compound; space group; system; method; result
NdN; Fm-3m; -; PBEsol, harmonic; "lowest Γ-point optical phonon frequency (PBEsol, negative if imaginary) -100 cm^-1; highest Γ-point phonon frequency without LO-TO splitting (PBEsol) -100 cm^-1; minimum phonon wavenumber over wave vectors that double the unit cell (DFT-PBEsol, negative when imaginary) 99 cm^-1; PBEsol minimum phonon frequency ω_min (negative if imaginary, otherwise set to 0) -100 cm^-1; highest phonon frequency calculated with PBEsol 518 cm^-1"
Cd3K2RbSb3; P-62m, no. 189; element: K; PBEsol, harmonic; "lowest Γ-point optical phonon frequency (PBEsol, negative if imaginary) 29 cm^-1; highest Γ-point phonon frequency without LO-TO splitting (PBEsol) 179 cm^-1; minimum phonon wavenumber over wave vectors that double the unit cell (DFT-PBEsol, negative when imaginary) 21 cm^-1; PBEsol minimum phonon frequency ω_min (negative if imaginary, otherwise set to 0) 0 cm^-1; highest phonon frequency calculated with PBEsol 179 cm^-1; mean vibrational frequency calculated with the PBEsol functional 88 cm^-1"